1. Al3 La2 Pd1 Zn4 (P-4m2): r2SCAN meta-GGA quadrupole coupling size (Pd) 156 MHz, highest NQR line (Pd) 46.7 MHz
2. Ga1 In1 La1 Y1 (P4mm): r2SCAN meta-GGA quadrupole coupling size (Ga) 0.449 MHz, highest NQR line (Ga) 0.225 MHz
3. Cu1 La1 Pt1 Sn2 (P2_1/m): r2SCAN meta-GGA quadrupole coupling size (Cu) 9.11 MHz, highest NQR line (Cu) 4.58 MHz
4. C24H40CoN2Si2 (P-1): r²SCAN+rVV10 quadrupole coupling size (Co) 138 MHz, highest NQR line (Co) 27.8 MHz, field gradient Vzz (Si) 1.37 ×10²¹ V/m², field gradient's asymmetry (Si) 0.38
5. VCoB2 (Pnma): r2SCAN meta-GGA quadrupole coupling size (Co) 20.5 MHz, highest NQR line (Co) 4.39 MHz
6. SrCaMgSi2O7 (P21): r2SCAN meta-GGA quadrupole coupling size (Ca) 2.52 MHz, highest NQR line (Ca) 0.538 MHz, field gradient Vzz (Mg) 0.95 ×10²¹ V/m², field gradient's asymmetry (Mg) 0.18, quadrupole coupling size (Mg) 4.55 MHz, highest NQR line (Mg) 1.36 MHz
7. RbCrGeSe3 (P21/m): r²SCAN+rVV10 quadrupole coupling size (Cr) 2.06 MHz, highest NQR line (Cr) 1.03 MHz, field gradient Vzz (Ge) -8.31 ×10²¹ V/m², field gradient's asymmetry (Ge) 0.17, quadrupole coupling size (Ge) 39.4 MHz, highest NQR line (Ge) 6.55 MHz
8. Na2MgZr2Te6 (C2/m): r²SCAN+rVV10 quadrupole coupling size (Mg) 1.71 MHz, highest NQR line (Mg) 0.499 MHz, field gradient Vzz (Zr) -2.01 ×10²¹ V/m², field gradient's asymmetry (Zr) 0.23, quadrupole coupling size (Zr) 8.55 MHz, highest NQR line (Zr) 2.54 MHz
9. Au3 La2 Pt1 Zn4 (P-4m2): r2SCAN meta-GGA quadrupole coupling size (La) 2.46 MHz, highest NQR line (La) 0.484 MHz
10. Ba3 Hf2 La1 O9 (P-3m1): r2SCAN meta-GGA quadrupole coupling size (Hf) 149 MHz, highest NQR line (Hf) 32.0 MHz
11. Co1 Nb1 O6 Ta1 (P4_2nm): r²SCAN+U quadrupole coupling size (Ta) 588 MHz, highest NQR line (Ta) 115 MHz, field gradient Vzz (Nb) 2.76 ×10²¹ V/m², field gradient's asymmetry (Nb) 0.36, quadrupole coupling size (Nb) 21.3 MHz, highest NQR line (Nb) 3.52 MHz
12. Cu1 Ge1 Sc1 (P-62m): r2SCAN meta-GGA quadrupole coupling size (Cu) 2.47 MHz, highest NQR line (Cu) 1.25 MHz